Computed values

With r²SCAN, we obtain for Sr2AuSn [P4/mmm, tetragonal] a Sr-4d N(E_F) per eV per Sr atom of 0.33, an Au-5d N(E_F) per eV per Au atom of 0.044, a Sn-5s N(E_F) per eV per Sn atom of 0.037 and a Sn-5p N(E_F) per eV per Sn atom of 0.78.

Calculations on SrAgAs [P-62m] with r²SCAN yield a Sr-4d N(E_F) per eV per Sr atom of 0.002, an Ag-4d N(E_F) per eV per Ag atom of 0.002, an As-4s N(E_F) per eV per As atom of 0.001 and an As-4p N(E_F) per eV per As atom of 0.008.

Calculations on BaCaAg2Bi2 [P-3m1] with r2SCAN+rVV10 yield a Ba-5d N(E_F) per eV per Ba atom of 0.017, a Ca-3d N(E_F) per eV per Ca atom of 0.016, an Ag-4d N(E_F) per eV per Ag atom of 0.003, a Bi-6s N(E_F) per eV per Bi atom of 0.003 and a Bi-6p N(E_F) per eV per Bi atom of 0.013.

With r²SCAN, we obtain for Ca6AgIn5 [P2/m, monoclinic] a Ca-3d N(E_F) per eV per Ca atom of 0.39, an Ag-4d N(E_F) per eV per Ag atom of 0.037, an In-5s N(E_F) per eV per In atom of 0.048 and an In-5p N(E_F) per eV per In atom of 0.60.

With r²SCAN, we obtain for Y2Cu3Ag [P4mm, tetragonal] an Y-4d N(E_F) per eV per Y atom of 0.63, a Cu-3d N(E_F) per eV per Cu atom of 0.045 and an Ag-4d N(E_F) per eV per Ag atom of 0.024.

With r²SCAN, we obtain for Ti3Mn2Fe [P4/mmm] a Ti-3d N(E_F) per eV per Ti atom of 0.47, a Mn-3d N(E_F) per eV per Mn atom of 0.84 and a Fe-3d N(E_F) per eV per Fe atom of 0.46.

With r²SCAN, we obtain for Ba3Pd4In2 [C2/m, monoclinic] a Ba-5d N(E_F) per eV per Ba atom of 0.47, a Pd-4d N(E_F) per eV per Pd atom of 0.17, an In-5s N(E_F) per eV per In atom of 0.051 and an In-5p N(E_F) per eV per In atom of 0.67.

With r²SCAN, we obtain for V2Te3 [P21/m] a V-3d N(E_F) per eV per V atom of 0.29, a Te-5s N(E_F) per eV per Te atom of 0.002 and a Te-5p N(E_F) per eV per Te atom of 0.063.

With r²SCAN, we obtain for La6Au2Al [Immm, orthorhombic] a La-5d N(E_F) per eV per La atom of 1.22, a La-4f N(E_F) per eV per La atom of 0.14, an Au-5d N(E_F) per eV per Au atom of 0.074 and an Al-3p N(E_F) per eV per Al atom of 0.43.

Calculations on Zr6RuSn2 [P-62m] with r²SCAN yield a Zr-4d N(E_F) per eV per Zr atom of 1.25, a Ru-4d N(E_F) per eV per Ru atom of 0.72, a Sn-5s N(E_F) per eV per Sn atom of 0.012 and a Sn-5p N(E_F) per eV per Sn atom of 0.24.

Calculations on YPt2GaSi [P4/nmm] with r²SCAN yield an Y-4d N(E_F) per eV per Y atom of 0.66, a Pt-5d N(E_F) per eV per Pt atom of 0.36, a Ga-4s N(E_F) per eV per Ga atom of 0.027, a Ga-4p N(E_F) per eV per Ga atom of 0.31 and a Si-3p N(E_F) per eV per Si atom of 0.39.

With r²SCAN, we obtain for CaAuSb [P63mc, hexagonal] a Ca-3d N(E_F) per eV per Ca atom of 0.009, an Au-5d N(E_F) per eV per Au atom of 0.006, a Sb-5s N(E_F) per eV per Sb atom of 0.008 and a Sb-5p N(E_F) per eV per Sb atom of 0.027.

With r2SCAN+rVV10, we obtain for Sr2IrN [P4/mmm, tetragonal] a Sr-4d N(E_F) per eV per Sr atom of 0.59, an Ir-5d N(E_F) per eV per Ir atom of 0.37 and a N-2p N(E_F) per eV per N atom of 0.19.

Calculations on MgPd5In4 [P4/mmm, tetragonal] with r²SCAN yield a Pd-4d N(E_F) per eV per Pd atom of 0.21, an In-5s N(E_F) per eV per In atom of 0.084 and an In-5p N(E_F) per eV per In atom of 0.32.

With r2SCAN+U, we obtain for YCdCr2O8 [I-4m2, tetragonal] an Y-4d N(E_F) per eV per Y atom of 0.027, a Cd-4d N(E_F) per eV per Cd atom of 0.001, a Cr-3d N(E_F) per eV per Cr atom of 0.20 and an O-2p N(E_F) per eV per O atom of 0.041.

With r²SCAN, we obtain for Ba3Mg2Au4Zn2 [P-3m1] a Ba-5d N(E_F) per eV per Ba atom of 0.93, an Au-5d N(E_F) per eV per Au atom of 0.042 and a Zn-3d N(E_F) per eV per Zn atom of 0.005.

With r²SCAN, we obtain for HfAu4 [Pnma, orthorhombic] a Hf-5d N(E_F) per eV per Hf atom of 0.67 and an Au-5d N(E_F) per eV per Au atom of 0.067.

Calculations on VCoGa2 [P4/mmm, tetragonal] with r²SCAN yield a V-3d N(E_F) per eV per V atom of 0.84, a Co-3d N(E_F) per eV per Co atom of 0.54, a Ga-4s N(E_F) per eV per Ga atom of 0.005 and a Ga-4p N(E_F) per eV per Ga atom of 0.097.

With r²SCAN, we obtain for Sr2CaAg3Sn4 [P-4m2, tetragonal] a Sr-4d N(E_F) per eV per Sr atom of 0.35, a Ca-3d N(E_F) per eV per Ca atom of 0.41, an Ag-4d N(E_F) per eV per Ag atom of 0.073, a Sn-5s N(E_F) per eV per Sn atom of 0.044 and a Sn-5p N(E_F) per eV per Sn atom of 0.76.

With r²SCAN, we obtain for Mg3Ag2Al [Fd-3m, cubic] an Ag-4d N(E_F) per eV per Ag atom of 0.057 and an Al-3p N(E_F) per eV per Al atom of 0.53.

With r²SCAN, we obtain for Ti6Sb2P [P-62m, hexagonal] a Ti-3d N(E_F) per eV per Ti atom of 1.22, a Sb-5s N(E_F) per eV per Sb atom of 0.011, a Sb-5p N(E_F) per eV per Sb atom of 0.097 and a P-3p N(E_F) per eV per P atom of 0.080.

With r2SCAN+rVV10, we obtain for BaCeNiSe4 [P21/m, monoclinic] a Ba-5d N(E_F) per eV per Ba atom of 0.034, a Ce-5d N(E_F) per eV per Ce atom of 0.036, a Ce-4f N(E_F) per eV per Ce atom of 2.72, a Ni-3d N(E_F) per eV per Ni atom of 0.35 and a Se-4p N(E_F) per eV per Se atom of 0.14.

Calculations on Ti2FeIr2CuAl2 [P-4m2, tetragonal] with r²SCAN yield a Ti-3d N(E_F) per eV per Ti atom of 0.51, a Fe-3d N(E_F) per eV per Fe atom of 0.88, an Ir-5d N(E_F) per eV per Ir atom of 0.36, a Cu-3d N(E_F) per eV per Cu atom of 0.18 and an Al-3p N(E_F) per eV per Al atom of 0.28.

With r²SCAN, we obtain for NdCu2In [Fm-3m, cubic] a Nd-5d N(E_F) per eV per Nd atom of 0.58, a Cu-3d N(E_F) per eV per Cu atom of 0.086, an In-5s N(E_F) per eV per In atom of 0.011 and an In-5p N(E_F) per eV per In atom of 0.38.

Calculations on ZrNiAuIn [F-43m, cubic] with r²SCAN yield a Zr-4d N(E_F) per eV per Zr atom of 0.74, a Ni-3d N(E_F) per eV per Ni atom of 0.60, an Au-5d N(E_F) per eV per Au atom of 0.12, an In-5s N(E_F) per eV per In atom of 0.020 and an In-5p N(E_F) per eV per In atom of 0.29.

Calculations on Ta5GaB2 [I4/mcm, tetragonal] with r²SCAN yield a Ta-5d N(E_F) per eV per Ta atom of 0.55, a Ga-4s N(E_F) per eV per Ga atom of 0.011, a Ga-4p N(E_F) per eV per Ga atom of 0.088 and a B-2p N(E_F) per eV per B atom of 0.094.

With r²SCAN, we obtain for Cs2LaU3O12 [R-3m, rhombohedral] a La-5d N(E_F) per eV per La atom of 0.089, a La-4f N(E_F) per eV per La atom of 0.055, a U-6d N(E_F) per eV per U atom of 0.010, a U-5f N(E_F) per eV per U atom of 0.27 and an O-2p N(E_F) per eV per O atom of 0.52.

With r²SCAN, we obtain for Hf4CoSi [P4/mcc, tetragonal] a Hf-5d N(E_F) per eV per Hf atom of 1.03, a Co-3d N(E_F) per eV per Co atom of 0.97 and a Si-3p N(E_F) per eV per Si atom of 0.16.

With r²SCAN, we obtain for Sc2Pd4GaAl [P-3m1] a Sc-3d N(E_F) per eV per Sc atom of 0.90, a Pd-4d N(E_F) per eV per Pd atom of 0.17, a Ga-4s N(E_F) per eV per Ga atom of 0.042, a Ga-4p N(E_F) per eV per Ga atom of 0.86 and an Al-3p N(E_F) per eV per Al atom of 0.94.

With r²SCAN, we obtain for CrNi12In3 [P4/mmm] a Cr-3d N(E_F) per eV per Cr atom of 0.91, a Ni-3d N(E_F) per eV per Ni atom of 0.91, an In-5s N(E_F) per eV per In atom of 0.064 and an In-5p N(E_F) per eV per In atom of 0.13.

Calculations on Sr3InO [C2/m, monoclinic] with r2SCAN+rVV10 yield a Sr-4d N(E_F) per eV per Sr atom of 0.24, an In-5s N(E_F) per eV per In atom of 0.019, an In-5p N(E_F) per eV per In atom of 0.69 and an O-2p N(E_F) per eV per O atom of 0.024.

Calculations on Pd5Al2 [Pnma, orthorhombic] with r²SCAN yield a Pd-4d N(E_F) per eV per Pd atom of 0.19 and an Al-3p N(E_F) per eV per Al atom of 0.23.